According to r2SCAN meta-GGA, silver antimonate in No. 201 has a cell volume of 832.2 Å³ and a number of formula units Z of 12.
At the r2SCAN meta-GGA level, CaLaNi4As4 in P4/mmm shows a cell volume of 168.6 Å³, a number of atoms in the cell of 10 and a volume per atom of 16.86 Å³.
According to r2SCAN meta-GGA, NaTiIrSn in No. 216 has a cell volume (16 atoms) of 268.0 Å³.
At the r2SCAN+U level, Sr₁₆MnCr₇W₈O₄₈ in No. 87 shows a cell volume of 1955 Å³, a number of formula units Z of 2 and a volume per atom of 12.22 Å³.
At the r2SCAN+U level, Ce₃U₂O₁₀ in No. 166 shows a cell volume (hexagonal axes) of 608.9 Å³ and a number of formula units Z of 3.
At the DFT-LDA level, Rh₃Au in No. 221 shows a cell volume (4 atoms) of 56.29 Å³ and a volume per atom of 14.07 Å³.
At the DFT (PBE) level, Ti₄Si₃Ge in No. 69 shows a cell volume of 480.3 Å³, a number of atoms in the cell of 32 and a volume per atom of 15.01 Å³.
According to DFT (PBEsol), In₃AlP₄ in No. 6 has a cell volume of 192.2 Å³ and a number of atoms in the cell of 8.
At the AM05 level, CaVO₂H in No. 123 (remark: not the ground state; doubtful) shows a cell volume of 50.26 Å³ and a number of formula units Z of 1.
At the DFT (PBE) level, Fe₂CoNi in No. 8 shows a cell volume of 90.74 Å³, a number of atoms in the cell of 8 and a volume per atom of 11.34 Å³.
According to r2SCAN+rVV10, K5Sn2 in R-3m has a cell volume (hexagonal axes, Z = 3) of 794.2 Å³.
According to AM05, Mg₂LaAs₂ in No. 164 has a cell volume of 118.1 Å³ and a number of formula units Z of 1.
At the MACE-MPA-0 (machine-learned potential) level, LaPbO2Br in I4mm shows a cell volume (Z = 2) of 226.4 Å³.
At the r2SCAN meta-GGA level, Mn₄PtNi in No. 65 (remark: doubtful: it relaxed to a cell whose proportions differ from the given one's by over 8%) shows a cell volume of 178.3 Å³ and a number of atoms in the cell of 12.
According to LAK, delta-AuSn in P63/mmc has a cell volume (4 atoms) of 99.96 Å³.
At the optB88-vdW level, cuprous oxide in No. 225 shows a cell volume (Z = 4) of 137.0 Å³.
At the PBE+D3(BJ) level, β-tin nitride shows a cell volume (14 atoms) of 241.0 Å³.
At the r2SCAN+D3(BJ) level, W₂NbSe₆ in No. 8 shows a cell volume (Z = 2) of 375.6 Å³.
At the SevenNet-0 (machine-learned potential) level, BaSr₂Nb₃O₉ in No. 123 shows a cell volume (15 atoms) of 208.4 Å³.
According to PET-OMat-S (machine-learned potential), ScGaAl₂N₄ in No. 12 has a cell volume of 153.1 Å³ and a number of formula units Z of 2.
At the vdW-DF3-opt2 level, Mg₂Cd₂ZnSe₅ in No. 44 shows a cell volume of 532.7 Å³ and a number of formula units Z of 2.
According to r2SCAN meta-GGA, In₂AlGaPAs₃ in No. 25 has a cell volume of 198.5 Å³ and a number of atoms in the cell of 8.
At the HSE06 hybrid DFT level, Ca₂Si₃O₈ in No. 12 shows a cell volume (Z = 2) of 270.0 Å³.
At the PET-MAD-S 1.6 (machine-learned potential) level, TaIrCo₂ in No. 123 shows a cell volume of 51.53 Å³ and a number of atoms in the cell of 4.